Simulation summary

| crystal | symmetry | system | theory | remark | result |
|---|---|---|---|---|---|
| PbTi2O6 | C2/m | - | r²SCAN | - | mean on site force constant (Pb) 251 N/m; mean on site force constant (Ti) 350 N/m; mean on site force constant (O) 201 N/m |
| HfNi4Pd | F-43m | - | r²SCAN | - | shear modulus 101 GPa; Young's modulus 260 GPa; Poisson ratio 0.29; density 11.4 g/cm³; hydrostatic bulk modulus 209 GPa; universal anisotropy index 0.02 |
| Pd2Ag5Al | Pbam | - | r²SCAN | - | plasma frequency 5.23 eV; rms Fermi velocity 7.79 ×10⁵ m/s; resistivity times mean free path 15.1 ×10⁻¹⁶ Ω m²; lowest plasma frequency 4.55 eV; highest plasma frequency 5.79 eV; resistivity times mean free path along best axis 12.8 ×10⁻¹⁶ Ω m² |
| CeCI | C2/m | - | r²SCAN+rVV10 | - | cohesive energy 5.54 eV/atom; density 5.80 g/cm³; formation energy with spin-orbit coupling -1.028 eV/atom |
| Ge2BiGaTe5 | Cm | keeping the Ge2BiSbTe5 lattice | r²SCAN | - | lowest optical phonon at the zone centre (negative if imaginary) -116.7 cm⁻¹ |
| TiRhPdSn | I-4m2 | - | r²SCAN | - | plasma frequency 1.80 eV; rms Fermi velocity 2.79 ×10⁵ m/s; resistivity times mean free path 45.5 ×10⁻¹⁶ Ω m²; lowest plasma frequency 1.49 eV; highest plasma frequency 1.94 eV; resistivity times mean free path along best axis 38.3 ×10⁻¹⁶ Ω m² |
| Fe2RuGa | F-43m | - | r²SCAN | - | site moments (Ru) 0.63 μB; site moments (Ga) -0.06 μB |
| Ba2GeSb4S10 | P42/mbc | H at an interstitial site (H(i)), growth conditions giving the lowest defect formation energy | r²SCAN+rVV10 with HSE06 band edges | further charges may be stable | formation energy with Fermi level at valence band top (charge +1) -0.12 eV; formation energy with Fermi level at valence band top (charge -1) 2.71 eV |
| CoCu8 | I4/mmm | - | PET-OMat-S (machine-learned potential) | without LO-TO splitting | highest zone-center phonon 229 cm-1 |
| tetragonal β-bismuth sesquioxide | - | at a temperature of 300 K | r²SCAN | - | frequency below which heat is carried (50%) 30 cm-1; frequency below which heat is carried (90%) 332 cm-1 |
| Ga6AlPSb6 | Imm2 | - | HSE06 | - | electron effective mass 0.06 m_e |
| InAl11O17 | P63/mmc | - | r²SCAN | - | rms displacement at 298 K (In, c) 0.184 Å; rms displacement at 298 K (In, perpendicular to c) 0.180 Å; rms displacement at 298 K (Al, c) 0.063 Å; rms displacement at 298 K (Al, perpendicular to c) 0.058 Å; rms displacement at 298 K (O, c) 0.068 Å; rms displacement at 298 K (O, perpendicular to c) 0.069 Å |
| K2ThSb2O6 | P-3m1 | - | r²SCAN+rVV10 | - | nearest neighbours (Sb–O) 1.94 Å; nearest neighbours (Th–O) 2.29 Å; nearest neighbours (K–O) 2.88 Å |
| CaEuBi | I4/mmm | - | r²SCAN+rVV10 | - | computed band gap 0.00 eV |
| Lu3GeSe2 | Immm | - | HSE06 | - | elastic Debye temperature 281.6 K |
| film of ferroelectric orthorhombic zirconia (110) on rhombohedral neodymium aluminate (11-20) | - | - | r²SCAN+rVV10 | - | work of separation 2.29 J/m²; shortest distance across 1.80 Å; interface dipole -1.51 eV |
| YPd3B | P4mm | - | r²SCAN | - | plasma frequency 4.19 eV; rms Fermi velocity 7.34 ×10⁵ m/s; resistivity times mean free path 21.8 ×10⁻¹⁶ Ω m²; lowest plasma frequency 4.15 eV; highest plasma frequency 4.26 eV; resistivity times mean free path along best axis 20.0 ×10⁻¹⁶ Ω m² |
| K3La3TiS8 | R-3m | - | r²SCAN+rVV10 | - | energy above hull 73 meV/atom; cohesive energy 5.00 eV/atom; density 3.24 g/cm³ |
| Ti2CrNiIr2Ga2 | P-4m2 | - | r²SCAN | - | magnetisation 0.11 T; spin polarisation at Fermi level 0.0 % |
| Nb3Co4B7 | Cmcm | - | r²SCAN | - | states at the Fermi level per eV per atom of its element (Nb 4d) 0.45; states at the Fermi level per eV per atom of its element (Co 3d) 0.75; states at the Fermi level per eV per atom of its element (B 2p) 0.091 |
| VO(SO4)·6H2O | P-1 | - | HSE06 | - | computed band gap 4.49 eV |
| PbS3 | P21/m | holes | HSE06+SOC | - | Seebeck coefficient at 300 K (doping 1e+18 per cm³) 386 μV/K; Seebeck coefficient at 300 K (doping 1e+19 per cm³) 198 μV/K; Seebeck coefficient at 300 K (doping 1e+20 per cm³) 61 μV/K; Seebeck coefficient at 300 K (doping 1e+21 per cm³) 32 μV/K |
| TaAu4 | C2/m | keeping the VAu4 lattice | HSE06 | - | computed band gap 0.00 eV |
| K3In2I5 | C2/m | - | r²SCAN+rVV10 | - | field gradient Vzz (In) 0.36 ×10²¹ V/m²; field gradient's asymmetry (In) 0.14; quadrupole coupling size (In) 6.74 MHz; highest NQR line (In) 1.12 MHz |
| ScAl3N4 | Amm2 | -0.8% uniaxial strain along [010] | PBEsol | - | energy relative to the unstrained cell 0.504 meV/atom; uniaxial stress, positive in tension -1.712 GPa |
| MnAs2O4 | P42/mbc | - | r²SCAN+U | - | density 4.20 g/cm³; energy above competing phases 18 meV/atom |
| MnCoNiZn | F-43m | - | r²SCAN | - | magnetic moment 1.21 μB/atom |
| cryolite-type trisodium hexafluoroferrate | - | - | r²SCAN+U | - | bulk over shear modulus 1.93; longitudinal sound speed 5.27 km/s; transverse sound speed 2.92 km/s; mean sound speed 3.25 km/s; Debye temperature 419 K; minimum lattice thermal conductivity 1.2 W/(m K) |
| ScAgHfS4 | Imma | - | r²SCAN | - | hole mass (harmonic mean over directions) 0.407 m_e |
| Ta2PtTe6 | C2/m | - | r²SCAN+rVV10 | - | computed band gap 0.00 eV |
| Na2CeCuCl8 | P-1 | - | r²SCAN+rVV10 shifted to the HSE06 gap | - | computed onset above band gap 0.11 eV; direct absorption at 589 nm 0.00 per μm; efficiency of an ideal solar cell 0.5 μm thick by direct absorption 12.3 % |
| Na2CuAlF7 | Imma | - | r²SCAN+U | - | largest spin moment within a sphere 0.82 μB; mean spin splitting in the top 1 eV of filled states 0.004 eV; mean spin splitting in the bottom 1 eV of empty states 0.012 eV; best other order less best altermagnet 0.0 meV per magnetic atom |